Within HSEsol, Cs3W2Br9 in P63/mmc is found to have a conventional cell volume (Z = 2) of 925.7 Å³ and a volume per atom of 33.06 Å³.

Ba4MgCdBi4 in Cm was studied in SevenNet-l3i5 (machine-learned potential), where its conventional cell volume equals 846.5 Å³, its number of atoms in the cell equals 20 and its volume per atom equals 42.33 Å³.

BaSeBr in Immm was studied in PBEsol, where its conventional cell volume (Z = 4) equals 421.8 Å³.

Within optB88-vdW, KLiSn4I10 in I422 is found to have a conventional cell volume (32 atoms) of 1242 Å³ and a volume per atom of 38.81 Å³.

KCuThSe3 in Cmcm was studied in r²SCAN+rVV10, where its conventional cell volume (24 atoms) equals 650.2 Å³.

EuIrCuZn in R3m was studied in r2SCAN, where its conventional cell volume (hexagonal axes, 12 atoms) equals 238.9 Å³.

Rb2Zn3(SeO3)4 in P21/c was studied in PBEsol, where its conventional cell volume equals 1471 Å³, its number of formula units Z equals 4 and its volume per atom equals 17.51 Å³.

Within mBEEF, Ga2Al2P3As in R3m is found to have a conventional cell volume (hexagonal axes, 24 atoms) of 504.1 Å³ and a volume per atom of 21.00 Å³.

Within r2SCAN, Li2SrBr4 in P-1 is found to have a conventional cell volume of 408.4 Å³ and a number of atoms in the cell of 14.

Within r²SCAN+rVV10, CsNdCdTe3 in Cmcm is found to have a conventional cell volume of 919.9 Å³, a number of atoms in the cell of 24 and a volume per atom of 38.33 Å³.

Within r2SCAN, KIn(SeO4)2 in R-3 is found to have a conventional cell volume (hexagonal axes, Z = 3) of 540.7 Å³.

Within PBE, Sr2Pd in I4/mmm is found to have a conventional cell volume of 210.6 Å³ and a number of atoms in the cell of 6.

NaNi2NpO6 in R3 was studied in r²SCAN+U, where its conventional cell volume (hexagonal axes) equals 350.7 Å³, its number of formula units Z equals 3 and its volume per atom equals 11.69 Å³.

Within r2SCAN, Tl3Sc(PO4)2 in P-3m1 is found to have a conventional cell volume (14 atoms) of 213.5 Å³.

Within r2SCAN, Ba3Yb2MoO9 in P-3m1 is found to have a conventional cell volume (15 atoms) of 225.6 Å³.

Rb2PdF3Br in Amm2 was studied in PBEsol, where its conventional cell volume equals 314.0 Å³ and its number of atoms in the cell equals 14.

Al2B in P-6m2 was studied in r2SCAN, where its conventional cell volume (3 atoms) equals 48.00 Å³ and its volume per atom equals 16.00 Å³.

Within MACE-MPA-0 (machine-learned potential), V2Si3C5 in P3m1 is found to have a conventional cell volume (10 atoms) of 109.5 Å³.

Within r²SCAN+U, ZnMn2(BO3)2 in P21212 is found to have a conventional cell volume (22 atoms) of 222.6 Å³.

Within PBEsol, MoFe2B4 in Immm is found to have a conventional cell volume (Z = 2) of 113.9 Å³ and a volume per atom of 8.134 Å³.

Within r²SCAN+rVV10, Sn2TaO2F5 in P-1 is found to have a conventional cell volume of 307.8 Å³, a number of atoms in the cell of 20 and a volume per atom of 15.39 Å³.

K4OCl2 in I4/mmm was studied in r2SCAN, where its conventional cell volume (Z = 2) equals 411.5 Å³.

HgI (mercurous iodide) in R-3m was studied in HSE06+D3, where its conventional cell volume (hexagonal axes) equals 497.3 Å³ and its number of atoms in the cell equals 12.

Within r2SCAN, BeCd2ZnTe4 in R3m is found to have a conventional cell volume (hexagonal axes) of 728.1 Å³ and a number of formula units Z of 3.

FeCuGe in Cmcm was studied in r2SCAN, where its conventional cell volume (12 atoms) equals 154.1 Å³.

Au2Cu2SnBi in I4mm was studied in PBEsol, where its conventional cell volume equals 224.9 Å³ and its number of atoms in the cell equals 12.

Within LDA, BaSrAuSb in F-43m is found to have a conventional cell volume of 485.3 Å³, a number of atoms in the cell of 16 and a volume per atom of 30.33 Å³.

Within r²SCAN+rVV10, Ga7Te10 in R32 is found to have a conventional cell volume (hexagonal axes, Z = 6) of 3207 Å³.

Within r2SCAN, CsCl-type cesium auride is found to have a conventional cell volume (Z = 1) of 78.02 Å³.

Within r2SCAN, GaAlSb2 in Pmm2 is found to have a conventional cell volume of 349.9 Å³ and a number of atoms in the cell of 12.

Within r2SCAN, Ba2Rh3PdSn4 in P-4m2 is found to have a conventional cell volume (Z = 1) of 236.7 Å³ and a volume per atom of 23.67 Å³.

Within PBEsol, AuAgAl in R3m is found to have a conventional cell volume (hexagonal axes, Z = 3) of 148.8 Å³.